Simulation summary

RbLiTe [P4/nmm] | r2SCAN+rVV10 | total magnetic moment 0.00 μB per formula unit
CrAsO4 [P21/c] | r2SCAN+U | total magnetic moment 0.00 μB per formula unit
YRhC [P4_2/mmc] | r2SCAN | total magnetic moment 0.00 μB per formula unit
Tl3Sc5O12 [Pm] | r2SCAN | total magnetic moment 0.00 μB per formula unit
BaCeMn2O6 [P4/mmm] | HSE06 (remark: another spin order may be lower) | total magnetic moment 8.0 μB per formula unit
OsAlO4 [P2_1/c] | BEEF-vdW (remark: other calculations of this phase find no net moment) | total magnetic moment 0.78 μB per formula unit
WCoPt2 [I4/mmm] | HSE06 (remark: other calculations of this phase find no net moment) | total magnetic moment 2.66 μB per formula unit
ZrGeO4 [I4_1/amd] | r2SCAN | total magnetic moment 0.00 μB per formula unit
Li4C3 [C2/m] | r2SCAN+rVV10 | total magnetic moment 0.00 μB per formula unit
Sr3Fe2O5 [Immm] | r2SCAN (remark: other calculations of this phase find no net moment) | total magnetic moment 6.74 μB per formula unit
Mg2NiOF4 [Cmc2_1] | PBE+U (remark: another spin order may be lower) | total magnetic moment 2.0 μB per formula unit
LaMnSbO6 [P312] | r2SCAN (remark: the magnetic order is undecided) | total magnetic moment 3.00 μB per formula unit